Computed values

- Co₂S in Cmcm, No. 63: rev-vdW-DF2 volume of the unit cell 165.0 Å³, number of atoms in the cell 12
- La₂AgGa₃Al₄ in P4̄m2, No. 115: r2SCAN volume of the unit cell (10 atoms) 205.3 Å³
- WIrCu in I4mm, No. 107: r2SCAN volume of the unit cell 84.36 Å³, number of formula units Z 2
- Cs₄Cu₃Ag in Pmm2, No. 25: BEEF-vdW volume of the unit cell 358.3 Å³, number of atoms in the cell 8, volume per atom 44.79 Å³
- ScGa₃Al₂ in P3̄m1, No. 164: r2SCAN volume of the unit cell 102.9 Å³, number of atoms in the cell 6
- Y₆AuTe₃Se₂ in C2/m, No. 12: r2SCAN+rVV10 volume of the unit cell 646.3 Å³, number of formula units Z 2, volume per atom 26.93 Å³
- Hf₄H₇O in P4̄3m, No. 215: PBE volume of the unit cell (12 atoms) 110.0 Å³
- Ti₃AlB in Pm3̄m, No. 221: r2SCAN volume of the unit cell (5 atoms) 77.12 Å³
- Li₂AgPSe₃S in Cm, No. 8: r2SCAN volume of the unit cell 357.4 Å³, number of formula units Z 2
- InGa₃Al₂As₆ in P3m1, No. 156: TPSS volume of the unit cell (Z = 1) 290.6 Å³
- LiTiPd₂ in Fm3̄m, No. 225: r2SCAN volume of the unit cell (16 atoms) 229.9 Å³, volume per atom 14.37 Å³
- K4CuCl5 in Cmcm: r2SCAN volume of the unit cell 1147 Å³, number of formula units Z 4, volume per atom 28.67 Å³
- CaMg6Pr in P-6m2: PBEsol volume of the unit cell (Z = 1) 208.3 Å³
- LaIn4 in Cmmm: r2SCAN volume of the unit cell (20 atoms) 539.0 Å³
- LaPd₂Ag in Pmmn, No. 59: r2SCAN volume of the unit cell (Z = 2) 164.3 Å³, volume per atom 20.54 Å³
- lead iodide (PbI₂) in Cmce, No. 64: rev-vdW-DF2 volume of the unit cell 519.1 Å³, number of atoms in the cell 12
- SrB₂O₃(OH)₂ in Cm, No. 8: r2SCAN+rVV10 volume of the unit cell 198.0 Å³, number of atoms in the cell 20
- rocksalt thorium monocarbide in Fm3̄m, No. 225: OFR2 volume of the unit cell (Z = 4) 150.8 Å³, volume per atom 18.85 Å³
- Ti₃MnNi₂Ge₃ in Amm2, No. 38: PBE volume of the unit cell 254.2 Å³, number of atoms in the cell 18
- Li2CuAgS2 in P-4m2: PBEsol+D3 volume of the unit cell (Z = 1) 91.61 Å³
- RuCo₂Ni₂Si₁₀ in R3m, No. 160: PBEsol volume of the unit cell (hexagonal axes) 589.5 Å³, number of atoms in the cell 45
- BaZrNi₁₀ in P6/mmm, No. 191: CHGNet 0.3.0 (machine-learned potential) volume of the unit cell 166.9 Å³, number of formula units Z 1
- Ba₁₆Hf₇TiO₃₂ in P4/mmm, No. 123: PBE0 volume of the unit cell (56 atoms) 922.9 Å³
- Nb₄Si in R3̄, No. 148: r2SCAN volume of the unit cell (hexagonal axes, 120 atoms) 2027 Å³, volume per atom 16.89 Å³